DFT results

Within r2SCAN+rVV10, Fm-3m ThSe(100) on I41/amd Mo2N(001) is found to have a work of separation of 2.26 J/m², a shortest distance across of 2.46 Å and a contact potential of -1.10 eV.
Within vdW-DF2, Al3InN2As2 (P3m1) (+1% biaxial strain in the (11-20) plane, other dimensions held) is found to have a density of states within about 0.2 eV of the Fermi level of 0.092 states/eV per atom, an energy relative to the unstrained cell of 1.956 meV/atom and a mean in-plane stress, positive in tension of 1.682 GPa.
PbSn3Ca2Te6 (C2) was studied in hybrid DFT (HSE06), where its density equals 5.922 g/cm³, its mean distance to the nearest neighbour equals 3.180 Å, its lattice constant a equals 7.837 Å, its lattice constant b equals 13.63 Å, its lattice constant c equals 7.837 Å and its β of the conventional cell equals 109.3 °.
Within DFT (r2SCAN), TaHf (Pm-3m) (-2.25% biaxial strain in the (001) plane) (remark: doubtful) is found to have an energy relative to the unstrained cell of -1.696 meV/atom.
Within DFT (r2SCAN), In4Rh5Hf (P4/mmm) is found to have a colour CIELAB (L*) of 73, a colour CIELAB (a*) of 0.00, a colour CIELAB (b*) of 4 and a colour CIELAB (C*) of 4.
Within hybrid DFT (HSE06), the complex formed by a tin-on-hafnium substitution and an indium-on-hafnium substitution (Sn_Hf–In_Hf) in monoclinic HfO2 (P2_1/c) (remark: the host may rearrange around In_Hf–Sn_Hf(+1); the host may rearrange around In_Hf(+1)) is found to have a binding energy (positive if they attract) (In_Hf(+1) + Sn_Hf(0) → In_Hf–Sn_Hf(+1)) of 0.03 eV.
LaMg2PtSi (I4mm) was studied in DFT (r2SCAN), where its calculated band gap equals 0.00 eV.
Ca4AgO5 (I4/m) was studied in DFT (r2SCAN), where its density equals 4.29 g/cm³, its energy above competing phases equals 40 meV/atom, its cohesive energy equals 5.12 eV/atom and its states at Fermi level equals 0.45 per eV per atom.